Calculated properties

formula & symmetry & system & theory & remark & result & measured \\
\hline
corundum-type Mg4Ta2O9 & - & Va_Ta^{0} defect, at the Ta-rich extreme & DFT-r2SCAN & - & E_f (unrelaxed) 19.21 eV; total magnetic moment change ΔM 1 μB & - \\
titanium cobalt germanide (TiCo2Ge) & P4_2/mmc & - & r²SCAN+rVV10 & - & DOS near E_F (about ±0.4 eV) 0.395 states/eV per atom; electron spin polarization in an energy window around E_F 78.87 %; highest spin moment of any atom 1.189 μB & - \\
Ti2Ir3Pt3 & Pmmm & - & DFT-r2SCAN & - & electronic density of states at the Fermi level N(E_F) 0.43 per eV per atom & - \\
CdNiP2O7 & C2 & - & HSE06, on the structure from r²SCAN+U & - & ε_∞ 3.02 & - \\
LiMgSc2Pt2 & P-1 & - & r²SCAN+SOC & - & atomic volume 17.7 Å3/atom & - \\
CePmCl5 & P21/m & - & r²SCAN+U & - & number of electrons in occupied 5d states per Ce atom 1.4; number of electrons in occupied 4f states per Ce atom 1.3; occupied Ce 4f band center relative to the valence band maximum -1.11 eV; number of electrons in occupied 5d states per Pm atom 1.6; occupied Pm 5d band center relative to the valence band maximum -4.41 eV; number of electrons in occupied 3p states per Cl atom 5.4 & - \\
lithium calcium titanium oxide (Li2CaTiO4) & I-42m & - & DFT-r2SCAN & - & lowest ω_opt(Γ) (< 0 if imaginary) 191.3 1/cm; average electronic part of the relative permittivity 3.524; orientationally averaged refractive index in the long-wavelength limit 1.877; birefringence (n_e − n_o) -0.008 & - \\
lithium copper hydride (Li4CuH5) & R-3m & - & DFT-r2SCAN & - & effective mass of electrons 0.23 mₑ & - \\
BiSb3S6 & Cm & - & PET-OMAD-S+D3(BJ) (machine-learned potential) & - & lowest ω_opt(Γ) (< 0 if imaginary) 51.69 1/cm & - \\
magnesium zinc vanadium oxide (Mg6ZnVO8) & P4/mmm & temperature: 600 K & r²SCAN+U & - & median mean free path Λ of thermal energy carriers 52 nm; median phonon group velocity (heat-carrying modes) 5.1 km/s; median relaxation time of heat-carrying phonons 12 ps & - \\
yttrium nickel germanide (YNiGe3) & Cmmm & - & DFT-r2SCAN & - & vibrational contribution to the free energy at 50 K 31 meV atom⁻¹; vibrational contribution to the free energy at 100 K 27 meV atom⁻¹; vibrational contribution to the free energy at 200 K 9 meV atom⁻¹; vibrational contribution to the free energy at 298 K -21 meV atom⁻¹; vibrational contribution to the free energy at 600 K -155 meV atom⁻¹; vibrational contribution to the free energy at 1000 K -391 meV atom⁻¹ & - \\
PbSb2O6-type manganese antimonate & - & - & r²SCAN+U & - & B_0 130 GPa & - \\
Sn2OF2 & C2/m & hole-type charge carriers & HSE06 + spin-orbit coupling & - & thermoelectric power at 600 K and a carrier density of 1e+18 cm⁻³ 692 uV/K; thermoelectric power at 600 K and a carrier density of 1e+19 cm⁻³ 493 uV/K; thermoelectric power at 600 K and a carrier density of 1e+20 cm⁻³ 296 uV/K; thermoelectric power at 600 K and a carrier density of 1e+21 cm⁻³ 112 uV/K & - \\
GaSBr & C2/m & - & HSE06+D3 & - & lowest ω_opt(Γ) (< 0 if imaginary) 40.56 1/cm & - \\
Cu-Ti compound CuTi & Pm-3m & fixed CuHf cell & DFT-PBEsol & - & C12 57.64 GPa; C44 47.50 GPa; highest spin moment of any atom 0.627 μB; polycrystalline Poisson's ratio ν (Hill average) 0.298; polycrystalline P-wave velocity 4.477 km/s; polycrystalline transverse sound velocity 2.403 km/s & unstrained CuTi (amorphous): Poisson's ratio = 0.36 (293 K) \\
molybdenum bismuth oxide (MoBiO4) & Pnc2 & (010) face, 5.4 Å thick layer & DFT-r2SCAN & - & net magnetization 0.16 μ_B/atom & - \\
Nb-Ir-Co compound NbIrCo & P6_3/mmc & at a pressure of 12 GPa & DFT (LDA) & - & calculated energy gap 0.00 eV & - \\
spinel manganese ferrite & Fd-3m & geometry: r2SCAN+U & G0W0 from HSE06 & - & calculated minimum direct band gap 2.36 eV & - \\
La-Sc-Ir-Ga compound LaScIr2Ga2 & P-3m1 & - & DFT-r2SCAN & - & Drude plasma energy ħΩ_p 4.50 eV; root-mean-square Fermi velocity 4.53 ×10⁵ m/s; electrical resistivity times electron MFP 11.8 ×10⁻¹⁶ Ω m²; lowest Drude plasma frequency 3.67 eV; largest principal value of ω_p 4.86 eV; product of bulk resistivity and mean free path (ρ_0λ) along the optimal axis 10.4 ×10⁻¹⁶ Ω m² & - \\
alpha-ThSi2-type lanthanum digermanide & - & uniaxial [001] strain of +1% & DFT-r2SCAN & - & a-axis length 4.288 Å; lattice parameter c 15.79 Å; density 6.503 g/cc; average nearest-neighbor distance 2.794 Å; distance from germanium to the closest atom in its first coordination shell 2.543 Å; longest Ge–X distance (X = first-shell neighbor) 2.578 Å & unstrained LaGe2 (α-ThSi2 type, I41/amd): a = 4.321, c = 14.209 Å, density = 7.059 g/cm³ (pycnometric) \\
potassium magnesium cobalt hydride (K2MgCoH6) & P-3m1 & - & DFT-r2SCAN & - & DOS near E_F (about ±0.2 eV) 0.298 states/eV per atom & - \\
yttrium zirconium arsenide (YZr2As3) & Immm & - & DFT-r2SCAN & - & imaginary part of the dielectric constant due to interband transitions at 0.5 eV 27; imaginary part of the dielectric constant due to interband transitions at 0.75 eV 24; imaginary part of the dielectric constant due to interband transitions at 1 eV 11; imaginary part of the dielectric constant due to interband transitions at 1.25 eV 7.4; imaginary part of the dielectric constant due to interband transitions at 1.5 eV 6.8; imaginary part of the dielectric constant due to interband transitions at 2 eV 7.7 & - \\
wurtzite-stannite Cu2MgSiS4 & - & electron carriers & HSE06 + spin-orbit coupling & - & max. power factor/τ (Seebeck magnitude ≥ 100 μV/K, T = 300 K) 2.3 ×10¹⁰ W/(m K² s) & - \\
magnesium oxide (MgO) & - & Zn_Mg defect, at the allowed chemical potentials that minimize its formation energy & r²SCAN with HSE06 band edges & - & defect formation energy at mid-gap 0.27 eV & - \\
Y6Si2SbSe3 & C2/m & - & r²SCAN+rVV10 & - & electronic density of states N(E_F) with SO coupling 0.18 per eV per atom & - \\
BaCu6Ge2S8 & Pbcm & vanadium incorporated on the Cu sublattice, Wyckoff position 8e (0.05, 0.0, 0.63), at the chemical potential limit most favorable to the defect & r²SCAN with HSE06 band edges & further charges may be stable & formation energy E_f of the defect with charge +2 for a Fermi level at the top of the valence band 0.72 eV; formation energy E_f of the defect with charge +1 for a Fermi level at the top of the valence band 1.22 eV; formation energy E_f of the defect with charge 0 for a Fermi level at the top of the valence band 2.95 eV; formation energy E_f of the defect with charge -1 for a Fermi level at the top of the valence band 4.62 eV; formation energy E_f of the defect with charge -2 for a Fermi level at the top of the valence band 6.68 eV; formation energy E_f of the defect with charge -3 for a Fermi level at the top of the valence band 8.77 eV & - \\
Na2LiAsS4 & I-42m & - & DFT-r2SCAN & - & formation energy relative to the convex hull 23 meV atom⁻¹; crystal binding energy relative to isolated atoms 3.22 eV/atom; density 2.59 g/cc & - \\
yttrium hafnium sulfide (Y2HfS5) & Cmcm & - & r²SCAN+rVV10 & - & mean Bader atomic volume of yttrium 14.7 Å³; mean Bader atomic volume of hafnium 12.8 Å³; mean Bader atomic volume of sulfur 33.0 Å³ & - \\
barium yttrium iron oxide (Ba2YFeO6) & Fm-3m & - & r²SCAN+U & - & single-axis rms displacement u_rms (Ba, 0 K) 0.035 Å; single-axis rms displacement u_rms (Y, 0 K) 0.033 Å; single-axis rms displacement u_rms (Fe, 0 K) 0.034 Å; single-axis rms displacement u_rms (O, 0 K) 0.059 Å & - \\
calcium tin oxide (Ca6SnO8) & Fm-3m & N_O defect, Wyck. 24e, frac. coords [0.22, 0, 0] & DFT-HSE06 & - & acceptor ionization energy (0/1−) 2.56 eV; acceptor level (0/1−) below E_c 2.34 eV & - \\
Li2B2Se5 & C2/c & hole-type charge carriers & HSE06 + spin-orbit coupling & - & max. power factor/τ (Seebeck magnitude ≥ 100 μV/K, T = 300 K) 4.6 ×10¹⁰ W/(m K² s) & - \\
KRu(SO4)2 & C2/m & - & DFT-r2SCAN & - & formation energy relative to the convex hull 0.0 meV atom⁻¹; crystal binding energy relative to isolated atoms 4.48 eV/atom; density 3.35 g/cc & - \\